| Formula | Symmetry | Theory | Result |
|---|---|---|---|
| trigonal NbMo<sub>2</sub>Se<sub>4</sub>Te<sub>2</sub> | #156 | rev-vdW-DF2 | magnetic moment 0.62 μB/formula unit |
| triclinic manganese ruthenium silicide (MnRu<sub>3</sub>Si<sub>4</sub>) | #1 | r²SCAN | total spin moment 0.00 μB/formula unit |